{"formula": "orthorhombic Na₂P₃", "sg": "Fmmm, no. 69", "xc": "r2SCAN+rVV10", "unit-cell volume [Å³]": 860.0, "number of formula units Z": 8, "volume per atom [Å³]": 21.50}
{"formula": "rhombohedral Lu₂C₃N₆", "sg": "R-3c, no. 167", "xc": "DFT (PBEsol)", "volume of the conventional unit cell (hexagonal axes, Z = 6) [Å³]": 994.7, "volume per atom [Å³]": 15.07}
{"formula": "rhombohedral AcOH", "sg": "R-3m, no. 166", "xc": "r2SCAN meta-GGA", "unit cell volume (hexagonal axes, 18 atoms) [Å³]": 319.0, "volume per atom [Å³]": 17.72}
{"formula": "CGe2Si5", "sg": "Pmm2", "xc": "HSE06 hybrid DFT", "volume of the conventional unit cell [Å³]": 142.6, "number of formula units Z": 1}
{"formula": "monoclinic Be₃Al₄O₉", "sg": "Cm, no. 8", "xc": "DFT (PBE)", "cell volume (Z = 2) [Å³]": 271.4}
{"formula": "orthorhombic GeSi₃C₃Sn", "sg": "Amm2, no. 38", "xc": "DFT (PBEsol)", "conventional cell volume (Z = 2) [Å³]": 222.6}
{"formula": "tetragonal GaPd₆Te", "sg": "P4/mmm, no. 123", "xc": "r2SCAN meta-GGA", "cell volume [Å³]": 125.3, "number of atoms in the cell": 8}
{"formula": "Pb2SnSe3", "sg": "I4/mmm", "xc": "MACE-MPA-0 (machine-learned potential)", "volume of the unit cell [Å³]": 352.5, "number of formula units Z": 2}
{"formula": "CaFe2S4", "sg": "I4/m", "xc": "HSE06 hybrid DFT", "cell volume (Z = 2) [Å³]": 331.3}
{"formula": "tetragonal ZrVGe", "sg": "I4/mmm, no. 139", "xc": "r2SCAN meta-GGA", "volume of the conventional unit cell [Å³]": 205.6, "number of formula units Z": 4, "volume per atom [Å³]": 17.13}
{"formula": "NbV2S6", "sg": "R-3", "xc": "r2SCAN+rVV10", "remark": "doubtful", "unit cell volume (hexagonal axes, 27 atoms) [Å³]": 499.9, "volume per atom [Å³]": 18.51}
{"formula": "Ge2TeSe", "sg": "R3m", "xc": "r2SCAN+D4", "cell volume (hexagonal axes) [Å³]": 317.0, "number of formula units Z": 3, "volume per atom [Å³]": 26.42}
{"formula": "hexagonal NbB₂", "xc": "optB86b-vdW", "volume of the unit cell [Å³]": 27.75, "number of formula units Z": 1, "volume per atom [Å³]": 9.250}
{"formula": "orthorhombic KLiWCl₆", "sg": "Pmmm, no. 47", "xc": "r2SCAN+U", "conventional cell volume [Å³]": 251.6, "number of formula units Z": 1}
{"formula": "tetragonal Ca₂IrInN", "sg": "P4/mmm, no. 123", "xc": "rMS-RPBEl", "cell volume (Z = 1) [Å³]": 103.5}
{"formula": "monoclinic YLu₂F₃Br₆", "sg": "C2/m, no. 12", "xc": "r2SCAN+D3(BJ)-ATM", "conventional cell volume [Å³]": 669.4, "number of atoms in the cell": 24, "volume per atom [Å³]": 27.89}
{"formula": "monoclinic Mg₂NiGa₂", "sg": "C2/m, no. 12", "xc": "r2SCAN meta-GGA", "unit cell volume [Å³]": 340.4, "number of atoms in the cell": 20, "volume per atom [Å³]": 17.02}
{"formula": "trigonal LiCu(CN)₂", "sg": "P31m, no. 157", "xc": "r2SCAN meta-GGA", "unit cell volume [Å³]": 224.1, "number of formula units Z": 3}
{"formula": "K2Pr3CuIn2SeS6", "sg": "P3m1", "xc": "r2SCAN+rVV10", "conventional cell volume [Å³]": 403.9, "number of atoms in the cell": 15}
{"formula": "tetragonal CaDy₃Ni₆P₆O₂", "sg": "P4mm, no. 99", "xc": "r2SCAN meta-GGA", "unit cell volume [Å³]": 257.0, "number of atoms in the cell": 18, "volume per atom [Å³]": 14.28}
{"formula": "tetragonal Rb₂SCl₄IBr", "sg": "I4mm, no. 107", "xc": "DFT (PBEsol)", "volume of the unit cell (Z = 2) [Å³]": 528.0, "volume per atom [Å³]": 29.33}
{"formula": "tetragonal VPd₂Cu", "sg": "P4/mmm, no. 123", "xc": "r2SCAN meta-GGA", "unit cell volume (4 atoms) [Å³]": 54.29}
{"formula": "tetragonal BaMg₆Bi₄", "sg": "I4/mmm, no. 139", "xc": "r2SCAN+rVV10", "cell volume V [Å³]": 658.2, "number of formula units Z": 2}
{"formula": "monoclinic VCr₆", "sg": "C2/m, no. 12", "xc": "r2SCAN meta-GGA", "unit cell volume (Z = 2) [Å³]": 160.4}